Task: estimate the DFT-r2SCAN result for intermetallic Ta$_2$GaAl [#5].
Answer: conventional cell volume 130.7 Å³ and number of formula units Z 2

Task: estimate the DFT-PBE result for the lithium sulfide Li$_2$S$_3$ [#36].
Answer: conventional cell volume 387.8 Å³ and number of atoms in the cell 20